{"compound": "Ba2Ca2Sb2S", "space_group": "I4/mmm", "system": "holes", "method": "r2SCAN + SOC", "remark": "The undoped crystal's own electrons and holes change the coefficient by 10 μV/K or more up to 10¹⁸ per cm³ at 900 K, and the second set's often at heavier doping and lower temperature too. Those values hang on the gap, and on giving electrons and holes the same relaxation time. r2SCAN usually makes a gap too narrow. HSE06 gives these bands a gap of 0.88 eV", "Seebeck coefficient at 300 K (doping 1e+18 per cm³) [μV/K]": 423, "Seebeck coefficient at 300 K (doping 1e+19 per cm³) [μV/K]": 239, "Seebeck coefficient at 300 K (doping 1e+20 per cm³) [μV/K]": 106, "Seebeck coefficient at 300 K (doping 1e+21 per cm³) [μV/K]": 18}
{"compound": "Al0.4375Ga0.5625P0.6875Sb0.3125/GaAs0.125P0.875 on GaAs(001)", "method": "HSE06 + SOC", "electron barrier from the first layer into the second [eV]": -0.129, "hole barrier from the first layer into the second [eV]": 0.235, "calculated first layer's gap [eV]": 1.51, "calculated second layer's gap [eV]": 1.61}
{"compound": "Sn2SiS4", "space_group": "P21/c", "method": "r2SCAN+rVV10", "rms displacement along one axis at 298 K (Sn) [Å]": 0.156, "rms displacement along one axis at 298 K (Si) [Å]": 0.114, "rms displacement along one axis at 298 K (S) [Å]": 0.131}
{"compound": "Be8SeO7", "space_group": "P3m1", "method": "AM05", "remark": "doubtful: it includes the strain energy of another functional's geometry", "energy of formation [eV per atom]": -2.23}
{"compound": "La2Fe2O7", "space_group": "Fd-3m", "method": "r2SCAN+U", "electrons per atom (filled shells, O 2p)": 4.8, "band centre from the Fermi level (filled shells, O 2p) [eV]": -2.44}
{"compound": "KNa2SnF8", "space_group": "P2/m", "method": "r2SCAN", "calculated least direct gap [eV]": 2.51, "calculated band gap with spin-orbit coupling [eV]": 2.49}
{"compound": "Y4AuZn", "space_group": "P4/mmm", "method": "SCAN+rVV10", "energy of formation [eV per atom]": -0.51}
{"compound": "ordered In0.5Ga0.5Se", "space_group": "P3m1", "system": "at 2 GPa", "method": "rVV10", "remark": "doubtful: the gap is so narrow that the bands may be crossed or inverted", "calculated band gap [eV]": 0.04}
{"compound": "YCoGe2(001) surface", "space_group": "Cmcm", "system": "nonmagnetic calculation", "method": "r2SCAN", "work function [eV]": 4.19}
{"compound": "BaAgAuSe2", "space_group": "Cmme", "system": "electrons", "method": "HSE06 + SOC", "highest power factor over relaxation time (300 K) [×10¹⁰ W/(m K² s)]": 15, "highest power factor over relaxation time (600 K) [×10¹⁰ W/(m K² s)]": 45, "highest power factor over relaxation time (900 K) [×10¹⁰ W/(m K² s)]": 77}
{"compound": "AgZnCr4S8", "space_group": "F-43m", "method": "r2SCAN", "site moments (Ag) [μB]": -0.10, "site moments (Cr) [μB]": 2.73}
{"compound": "Ba3Al2F12", "space_group": "Pnnm", "system": "self-trapped hole (STH)", "method": "r2SCAN", "trapping energy [eV]": 2.08, "level above valence band [eV]": 4.84, "distortion energy [eV]": 2.76}